Simulation summary

1. Ba6TiO8 (space group Fm-3m): PET-MAD-S 1.6+D3(BJ) (machine-learned potential) wavenumber of the lowest-lying optical phonon at the Brillouin zone centre (negative if imaginary) -39.84 1/cm
2. PZT 60/40 (space group Cm, monoclinic): r2SCAN (remark: signs depend on the cell's orientation) r33^ion 11.9 pm/V, r62^ion -10.2 pm/V, r51^ion 10.2 pm/V, r42^ion 10.6 pm/V, r21^ion -6.79 pm/V, r13^ion 5.73 pm/V
3. C11H11CuNO7 (space group P-1, triclinic): r2SCAN+rVV10 C11 28.0 GPa, C12 31.4 GPa, C13 9.4 GPa, C22 63.0 GPa, C23 18.7 GPa, C33 45.9 GPa
4. Zr2AgNi3In2 (space group P-4m2, tetragonal), -1.5% uniaxial deformation along [001]: SOGGA11 average volume per atom 17.5 Å³ per atom
5. monoclinic ferric arsenate: r2SCAN+U average self-force constant of Fe 292 N/m, average self-force constant of As 752 N/m, average self-force constant of O 276 N/m
6. Pd4PtCu5 (space group P4/mmm): r2SCAN interband ε2 at 3 eV 9.9, interband ε2 at 5 eV 5.3
7. Mn2Ni9As (space group P4/mmm, tetragonal): r2SCAN avg. Bader charge (Mn) 0.69 e, avg. Bader charge (Ni) -0.13 e, avg. Bader charge (As) -0.22 e
8. Si2H7NS (space group Cc, monoclinic), -0.75% isotropic strain within the (001) plane: rVV10 (remark: doubtful: the cells may differ in a second way, such as a distortion that only some of them made, so their differences needn't come from the stated change) average volume per atom 12.0 Å³ per atom
9. NdPdAs (space group P63/mmc, hexagonal), holes: r2SCAN with spin–orbit coupling (remark: The undoped crystal's own electrons and holes change the coefficient by 10 μV/K or more up to 10²⁰ per cm³ at 300 K, up to 10²¹ at 600 K and up to 10²¹ at 900 K, and the second set's often at heavier doping and lower temperature too. Those values, of which some even have their sign reversed, hang on the overlap, and on giving electrons and holes the same relaxation time. r2SCAN can close a real gap. In the DFT code and without spin-orbit coupling, HSE06 gives these bands no gap) Seebeck coefficient (1e+18 cm⁻³ doping, 300 K) -8 μV K⁻¹, Seebeck coefficient (1e+19 cm⁻³ doping, 300 K) -7 μV K⁻¹, Seebeck coefficient (1e+20 cm⁻³ doping, 300 K) -6 μV K⁻¹, Seebeck coefficient (1e+21 cm⁻³ doping, 300 K) 10 μV K⁻¹
10. potassium ferricyanide (space group P21/c, monoclinic): r2SCAN maximum spin moment within an atomic sphere 0.88 Bohr magnetons, energy by which the best altermagnetic configuration is favored over the best non-altermagnetic one 0.0 meV per magnetic atom
11. Ca3Pd6Ga2 (space group Im-3m, cubic): r2SCAN ħω_p (intraband, unscreened) 3.92 eV, lowest plasmon energy 10.53 eV, negative of the ratio of the real to the imaginary part of the permittivity at 633 nm 0.30, absorptance averaged over the solar spectrum in the opaque limit 41 %, luminous transmittance of a 10 nm thick film 36 %, average interband dielectric loss factor ε″ over the 800–2500 nm band 27
12. Cs6K6Ge8Ta6Si4O45 (space group C2, monoclinic): r2SCAN net magnetization 0.00 μ_B/atom